Calculated properties

Within r2SCAN+rVV10, BaGa2SiTe6 (C2/c) is found to have a volume of the conventional unit cell (40 atoms) of 1398 Å³.

MgAg2SiS4 (P1, #1) was studied in MACE-MPA-0 (machine-learned potential), where its cell volume V equals 356.1 Å³ and its number of formula units Z equals 2.

In2TeS (R-3m, #166) was studied in DFT (PBEsol), where its cell volume (hexagonal axes) equals 304.2 Å³, its number of formula units Z equals 3 and its volume per atom equals 25.35 Å³.

Within PET-OMat-S (machine-learned potential), Rb3Mn2Br7 (I4/mmm, #139) (remark: not the ground state) is found to have a unit cell volume of 813.7 Å³ and a number of formula units Z of 2.

Co2IrSb6 (P-31m, #162) was studied in r2SCAN meta-GGA, where its unit cell volume (Z = 1) equals 193.8 Å³.

InGa4P3Sb2 (Imm2, #44) was studied in DFT (PBEsol), where its unit cell volume equals 485.9 Å³ and its number of atoms in the cell equals 20.

CdIn (R-3m, #166) was studied in rev-vdW-DF2, where its cell volume (hexagonal axes, Z = 3) equals 147.1 Å³.

Within r2SCAN+U, LiFe2F6 (P1) is found to have a unit cell volume (Z = 4) of 410.4 Å³.

Within Stillinger-Weber (force field), Zn5SeTe4 (R3m, #160) is found to have a volume of the conventional unit cell (hexagonal axes) of 815.8 Å³ and a number of atoms in the cell of 30.

Within r2SCAN meta-GGA, lithium yttrium tetraphosphate (LiYP4O12) (C2/c, #15) is found to have a unit cell volume of 884.2 Å³ and a number of formula units Z of 4.

Within HSE12s+SOC, Ge3Si4C7 (R3m) is found to have a cell volume (hexagonal axes, Z = 3) of 456.2 Å³ and a volume per atom of 10.86 Å³.

Within DFT (PBEsol), AgInGa2 (Pmm2, #25) is found to have a volume of the conventional unit cell of 75.84 Å³ and a number of atoms in the cell of 4.

Ba2Cu2O3 (C2/m) was studied in r2SCAN meta-GGA, where its unit cell volume (Z = 2) equals 295.5 Å³.

Li3TlTiSe4 (P-43m, #215) was studied in r2SCAN+rVV10, where its cell volume V equals 252.1 Å³ and its number of atoms in the cell equals 9.

C15H11F2NO (P-1, #2) was studied in r2SCAN+rVV10, where its volume of the unit cell equals 565.2 Å³ and its number of atoms in the cell equals 60.

Within DFT (PBEsol), Ag2CuSn (P21/m, #11) is found to have a volume of the unit cell (8 atoms) of 134.2 Å³.